formula & symmetry & system & theory & remark & result \\
\hline
Hf$_{2}$Rh$_{3}$Sn & #164 & - & DFT-r2SCAN & - & occupation n_5p per Sn atom 2.9; occupied Sn 5p band center relative to the Fermi level -3.93 eV \\
MgSc$_{2}$O$_{4}$ & #62 & - & DFT-r2SCAN & - & shear elastic modulus 62 GPa; Young's modulus 165 GPa \\
tetragonal Ru$_{2}$Si$_{3}$ & #116 & - & HSE06 + SOC & - & intrinsic carrier concentration at 600 K 1.2e+16 cm⁻³; intrinsic carrier concentration at 900 K 4.1e+17 cm⁻³ \\
Rb$_{4}$AuHCl$_{2}$ & #10 & - & r²SCAN+rVV10 & - & occupation n_4p per Rb atom 6.0; normalized first moment of the occupied Rb 4p projected density of states about the VBM -10.41 eV; occupation n_5d per Au atom 10; normalized first moment of the occupied Au 5d projected density of states about the VBM -1.91 eV; occupation n_1s per H atom 1.6; normalized first moment of the occupied H 1s projected density of states about the VBM -0.11 eV \\
NaLiPdSe$_{2}$ & #36 & - & DFT-r2SCAN & - & Na-site V$_{zz}$ -0.095 ×10²¹ V/m²; asymmetry parameter η of the Na EFG tensor 0.04; size of the Na NMR quadrupolar coupling C$_{Q}$ 0.238 MHz; highest nuclear quadrupole resonance frequency of sodium 0.119 MHz; Li-site V$_{zz}$ -0.086 ×10²¹ V/m²; asymmetry parameter η of the Li EFG tensor 0.12 \\
ZnSiAsP & #9 & Si$_{\mathrm{Zn}}$, in the growth that favours it most & r²SCAN with HSE06 band edges & - & defect formation energy of the +2 charge state for E$_{F}$ at the valence band edge -0.47 eV; defect formation energy of the +1 charge state for E$_{F}$ at the valence band edge 0.76 eV; defect formation energy of the 0 charge state for E$_{F}$ at the valence band edge 2.34 eV; defect formation energy of the -1 charge state for E$_{F}$ at the valence band edge 4.39 eV; defect formation energy of the -2 charge state for E$_{F}$ at the valence band edge 6.40 eV \\
GdZnSbO & P4/nmm & - & r²SCAN shifted to the HSE06 gap & - & ordinary refractive index at 589 nm 3.77; refractive index for 589 nm light polarised parallel to the c-axis 3.65 \\
Pt$_{2}$Si(112)/hexagonal Si$_{3}$N$_{4}$(10$\bar{1}$0) stack, fit 2 & - & - & r²SCAN+rVV10 & this method failed a lab check: work of separation & interfacial work of separation 2.10 J m⁻² \\
mullite-type Al$_{5}$O$_{6}$(BO$_{3}$) & - & - & DFT-HSE06 & - & theoretical bandgap energy 6.79 eV \\
Ba2GeTe2S2 & P21/m & - & r²SCAN+rVV10 and r²SCAN & - & average energy of the polar longitudinal-optic modes 19 meV \\
ScNbO4 & Pnc2 & interstitial O & r²SCAN with HSE06 band edges & - & E(2+/3+) - E$_{VBM}$ 0.61 eV; E$_{CBM}$ - E(2+/3+) 4.31 eV; E(0/2+) - E$_{VBM}$ 1.17 eV; E$_{CBM}$ - E(0/2+) 3.75 eV; E(2-/0) - E$_{VBM}$ 2.40 eV; E$_{CBM}$ - E(2-/0) 2.52 eV \\
RuOsP$_{4}$ & #10 & - & DFT-r2SCAN & - & C11 432 GPa; C12 136 GPa; C13 126 GPa; C22 346 GPa; C23 47.2 GPa; C33 539 GPa \\
YNiIn$_{5}$ & #123 & - & PET-OMat-S (machine-learned potential) & - & mean atomic volume 22.9 Å3/atom \\
Zr$_{3}$Ti$_{2}$Au$_{3}$ & #193 & - & DFT-r2SCAN & - & spontaneous magnetization 0.13 T; spin polarization P at the Fermi energy 36 % \\
Mg$_{2}$Cu$_{3}$As & #166 & - & DFT-PBEsol & - & lowest optical phonon frequency at Γ (imaginary shown as negative) 85.07 1/cm \\
UPdAu4 & F-43m & - & vdW-DF-cx & - & electronic DOS in a window of about ±0.2 eV centered on the Fermi energy 3.213 states/eV per atom \\